## AlS [P63/mmc]
DFT-LDA results
volume of the conventional unit cell: 166.5 Å³
number of formula units Z: 4

## Cs2Rb2KNaAs2 [P3m1]
hybrid DFT (HSE06) results
conventional cell volume: 327.0 Å³
number of atoms in the cell: 8

## Ag2O3Ti [P63/mcm, hexagonal]
r²SCAN+U results
conventional cell volume: 321.6 Å³
number of atoms in the cell: 24
volume per atom: 13.40 Å³

## Ba2CuPd6Si [C2/m, monoclinic]
DFT (r2SCAN) results
volume of the unit cell (Z = 2): 419.0 Å³
volume per atom: 20.95 Å³

## AlIn2Zr [I4/mmm, tetragonal]
DFT (PBEsol) results
volume of the unit cell (Z = 2): 161.4 Å³

## PdPt5B2 [Immm]
DFT (r2SCAN) results
unit cell volume: 216.0 Å³
number of formula units Z: 2
volume per atom: 13.50 Å³

## Pd2Ta5V [P-4m2, tetragonal]
MACE-MPA-0 (machine-learned potential) results
unit cell volume (8 atoms): 133.2 Å³

## Be2IBr3 [Cm]
PBE+D3(BJ) results
unit cell volume: 343.0 Å³
number of formula units Z: 2

## AsGe2V [R3m, rhombohedral]
rev-vdW-DF2 results
unit cell volume (hexagonal axes, 12 atoms): 224.3 Å³

## SSeSi [Cc, monoclinic]
MS1 results
volume of the conventional unit cell (Z = 4): 302.7 Å³

## KAgPaSe4 [P21/m]
r²SCAN+rVV10 results
unit cell volume (14 atoms): 366.0 Å³
volume per atom: 26.14 Å³

## Al2As2GaP [P3m1, trigonal]
optB88-vdW results
volume of the conventional unit cell (6 atoms): 135.4 Å³
volume per atom: 22.57 Å³

## LiPdSn4 [I4/mcm]
DFT (r2SCAN) results
cell volume V (24 atoms): 527.8 Å³

## Cs4BaBr6 [R-3c]
DFT (PBE) results
cell volume V (hexagonal axes, Z = 6): 3144 Å³

## CdSnCl6 [P312]
DFT (r2SCAN) results
unit cell volume: 197.0 Å³
number of atoms in the cell: 8

## OSSb [I4/mmm, tetragonal]
DFT-LDA results
conventional cell volume (12 atoms): 203.3 Å³
volume per atom: 16.94 Å³

## Al7As5P2 [R3m, rhombohedral]
PET-OMat-S (machine-learned potential) results
cell volume V (hexagonal axes): 955.3 Å³
number of atoms in the cell: 42
volume per atom: 22.75 Å³

## WC-type NNb
DFT (PBEsol) results
cell volume (2 atoms): 21.29 Å³

## Ba2AgCuP2 [P-6m2]
DFT (r2SCAN) results
cell volume V: 149.4 Å³
number of atoms in the cell: 6

## Cd2HgTe5Zn2 [Cm, monoclinic]
Stillinger-Weber (force field) results
cell volume V (20 atoms): 631.1 Å³

## CdZn2TeSe2 [Imm2]
r²SCAN+rVV10 results
cell volume: 312.6 Å³
number of formula units Z: 2

## C7Si5 [Cm, monoclinic]
DFT (r2SCAN) results
unit cell volume (Z = 2): 252.0 Å³

## PbTe2Zn [R3m, rhombohedral]
r²SCAN+rVV10 results
volume of the unit cell (hexagonal axes, 12 atoms): 389.4 Å³
volume per atom: 32.45 Å³

## Al2Ni4SnY [C2/m, monoclinic]
hybrid DFT (HSE06) results
volume of the conventional unit cell: 245.9 Å³
number of formula units Z: 2

## FeNi4PdPt2 [P-4m2, tetragonal]
DFT (r2SCAN) results
cell volume (16 atoms): 202.3 Å³

## AlNbW [Cmcm, orthorhombic]
vdW-DF2 results
unit-cell volume: 207.8 Å³
number of formula units Z: 4

## SrCaGe2 [Pmc21]
DFT (r2SCAN) results
volume of the unit cell: 213.6 Å³
number of atoms in the cell: 8

## AuPt2 [Fd-3m, cubic]
PET-OMAD-S (machine-learned potential) results
unit-cell volume (24 atoms): 398.1 Å³

## AgAuPdZr [Pmn21, orthorhombic]
DFT (r2SCAN) results
volume of the unit cell (Z = 2): 139.6 Å³
volume per atom: 17.45 Å³

## FeTaO4 [P21/c]
r²SCAN+rVV10 results
volume of the conventional unit cell: 132.4 Å³
number of atoms in the cell: 12
volume per atom: 11.03 Å³

## KLiLu2Te4 [R-3m, rhombohedral]
r²SCAN+rVV10 results
unit-cell volume (hexagonal axes): 731.5 Å³
number of atoms in the cell: 24

## CeCoIn5 [P4/mmm]
BLYP results
unit-cell volume: 175.8 Å³
number of atoms in the cell: 7
volume per atom: 25.12 Å³